Calculations on ScAs3O9 [Cc] with DFT (r2SCAN) yield a Fröhlich coupling constant α for electrons of 2.33, a polaron binding energy E_pol (electron) of 166 meV, an e⁻ polaron eff. mass of 1.0 m_e and an effective LO phonon energy ħω_LO of 69 meV.
Calculations on antiperovskite Gd3AlC (biaxial ε_∥ = -1.2%, (001) plane) with SevenNet-0 (machine-learned potential) (remark: without LO-TO splitting) yield an ω_max(Γ) of 419 cm-1.
Calculations on intermetallic Ba3Bi2 [P-3m1] with r2SCAN+rVV10 yield a ΔE_hull of 21 meV per atom, a cohesive energy per atom of 3.51 eV per atom, a density ρ of 6.00 g/cm3 and a SOC-corrected formation energy of -1.141 eV per atom.
Calculations on BaCaScTaO6 [F-43m] with DFT (r2SCAN) yield an average volume per atom of 13.4 Å^3/atom.